[HSEsol] Th2S3 (thorium sesquisulfide) (space group Pnma): unit-cell volume = 451.6 Å³, number of atoms in the cell = 20, volume per atom = 22.58 Å³
[DFT-r2SCAN] TaPd (space group P4/nmm): unit-cell volume (4 atoms) = 65.56 Å³
[DFT-r2SCAN] Ti2NbMo (space group Fm-3m): unit-cell volume = 263.2 Å³, number of atoms in the cell = 16
[DFT-PBEsol] BeCd2S3 (space group Cmc21): unit-cell volume = 490.9 Å³, number of atoms in the cell = 24
[PET-OMAD-S (machine-learned potential)] Ni4B3 (space group Pnma): unit-cell volume = 228.3 Å³, number of atoms in the cell = 28
[DFT-PBE] LiTiO2 (space group P4/mmm): unit-cell volume = 35.08 Å³, number of formula units Z = 1
[DFT-r2SCAN] Sr2Cu2Ga (space group R-3m): unit-cell volume (hexagonal axes) = 419.7 Å³, number of formula units Z = 3
[DFT-PBEsol] Hf2Zr4Pb2SnC4 (space group P-6m2): unit-cell volume = 222.0 Å³, number of formula units Z = 1, volume per atom = 17.08 Å³
[DFT-PBEsol] pyrochlore-type indium disilicate: unit-cell volume (88 atoms) = 843.2 Å³
[r2SCAN+rVV10] Fr2WBr6 (space group Fm-3m): unit-cell volume = 1222 Å³, number of formula units Z = 4, volume per atom = 33.95 Å³
[DFT-r2SCAN] HfMoB4 (space group P6/mmm): unit-cell volume = 55.68 Å³, number of formula units Z = 1
[LAK] cubic antiperovskite MgNi3C: unit-cell volume (5 atoms) = 56.15 Å³
[PET-MAD-S 1.6 (machine-learned potential)] La2PoTe (space group P4/mmm): unit-cell volume (Z = 1) = 138.8 Å³
[PET-OMat-S (machine-learned potential)] TaMoN2 (space group P-6m2): unit-cell volume = 42.24 Å³, number of formula units Z = 1, volume per atom = 10.56 Å³
[PET-OMat-S (machine-learned potential)] KRbSeBr6 (space group I-4m2): unit-cell volume = 631.2 Å³, number of formula units Z = 2
[DFT-PBEsol] Hf3Sn3N8 (space group R3): unit-cell volume (hexagonal axes) = 635.3 Å³, number of formula units Z = 3
[r2SCAN+rVV10] CdSbS2Cl (space group Pnma): unit-cell volume = 465.4 Å³, number of formula units Z = 4
[DFT-r2SCAN] Na5CuO4 (space group C2/m): unit-cell volume (Z = 2) = 274.3 Å³
[DFT-r2SCAN] InGa3N4 (space group P1): unit-cell volume (8 atoms) = 99.48 Å³
[DFT-r2SCAN] Y2AgIn2 (space group P4/mbm): unit-cell volume = 255.4 Å³, number of atoms in the cell = 10
[SevenNet-l3i5 (machine-learned potential)] HfZrSn2As2 (space group I-4m2): unit-cell volume (48 atoms) = 1011 Å³
[DFT-r2SCAN] Sc2Fe3Si4 (space group P21/c): unit-cell volume (18 atoms) = 244.8 Å³
[optB88-vdW] GeBi3SbTe7 (space group P3m1): unit-cell volume = 405.2 Å³, number of atoms in the cell = 12, volume per atom = 33.76 Å³
[DFT-r2SCAN] HfTaSi (space group P-62m): unit-cell volume = 157.5 Å³, number of formula units Z = 3
[SevenNet-0 (machine-learned potential)] Cs2Sn2BrCl5 (space group I4/mmm): unit-cell volume (20 atoms) = 733.3 Å³, volume per atom = 36.66 Å³
[DFT-r2SCAN] BaMgPF (space group P4/nmm): unit-cell volume (8 atoms) = 177.5 Å³, volume per atom = 22.19 Å³
[r2SCAN+rVV10] Bi2IrVTe6 (space group I4/mmm): unit-cell volume (20 atoms) = 546.4 Å³, volume per atom = 27.32 Å³
[DFT-PBEsol] CaMnCr2O6 (space group Amm2): unit-cell volume (40 atoms) = 466.8 Å³
[DFT-r2SCAN] ZnGa (space group R-3m): unit-cell volume (hexagonal axes) = 96.59 Å³, number of formula units Z = 3
[MACE-MPA-0 (machine-learned potential)] RbNa5As2 (space group P3m1): unit-cell volume (8 atoms) = 236.0 Å³
[r2SCAN+U] AgCuRuO4 (space group Imma): unit-cell volume (Z = 4) = 340.2 Å³
[revTPSS] TaNi3GeSi3 (space group Pm): unit-cell volume (Z = 1) = 104.4 Å³